BeSnO3 [R-3c] was studied in PBE, where its net moment equals 0.00 μB/formula unit.

Within r2SCAN, Ir₆Sb₄Sr [No. 187] is found to have a net moment of 0.00 μB/formula unit.

Within r2SCAN, BaN₄WZr [No. 4] is found to have a net moment of 0.00 μB/formula unit.

Within r2SCAN+rVV10, cubic GaSe₈V₄ is found to have a net moment of 5.00 μB/formula unit.

Ag₂Mn [No. 62] was studied in r2SCAN, where its net moment equals 0.00 μB/formula unit.

Within r2SCAN, cubic inverse Heusler GaMn₂Rh is found to have a net moment of 0.67 μB/formula unit.

Fe₃O₁₀Sr₅ [No. 123] was studied in r2SCAN, where its net moment equals 0.00 μB/formula unit.

B₂C₃Th₃ [No. 10] was studied in r2SCAN, where its net moment equals 0.00 μB/formula unit.

Within r2SCAN, Ti9O17 [C2/m] (remark: the magnetic order is undecided) is found to have a net moment of 0.24 μB/formula unit.

PtS₂Se₂V [No. 156] was studied in r2SCAN-L (remark: another spin order may be lower), where its net moment equals 1.06 μB/formula unit.

CoCu7 [Fmmm] was studied in HSE12s, where its net moment equals 0.00 μB/formula unit.

BiMg₇O₄₈Ta₁₆ [No. 69] was studied in HSE06, where its net moment equals 0.00 μB/formula unit.

Co₂Sn₂ThY [No. 129] was studied in r2SCAN, where its net moment equals 0.00 μB/formula unit.

Ca2Zn2As2S [R-3m] was studied in r2SCAN+rVV10, where its net moment equals 0.00 μB/formula unit.

Within HSE06, Pr₂S₂Se [No. 62] (remark: 4f moments left out) is found to have a net moment of 0.00 μB/formula unit.

Within r2SCANh, AlCdSbTe [No. 29] is found to have a net moment of 0.00 μB/formula unit.

InNaNb₈ [No. 129] was studied in r2SCAN+rVV10, where its net moment equals 0.00 μB/formula unit.

CrGaMn₂N [No. 25] was studied in PW91 (remark: doubtful; another spin order may be lower), where its net moment equals 1.82 μB/formula unit.

Within PBE, As₃Ga₅Te₃ [No. 1] is found to have a net moment of 0.00 μB/formula unit.

Within r2SCAN, Ag₂Br₄Zn [No. 82] is found to have a net moment of 0.00 μB/formula unit.

Within PBEsol, CoGe₂Ir [No. 123] (remark: another spin order may be lower) is found to have a net moment of 0.52 μB/formula unit.

Within PBEsol, Cu₄InNb [No. 216] (remark: another spin order may be lower) is found to have a net moment of 1.47 μB/formula unit.

Pd₉Si₂Zn₉ [No. 123] was studied in r2SCAN, where its net moment equals 0.00 μB/formula unit.

Within PBEsol, Ni₁₂Pd₂Pt [No. 12] (remark: another spin order may be lower) is found to have a net moment of 8.77 μB/formula unit.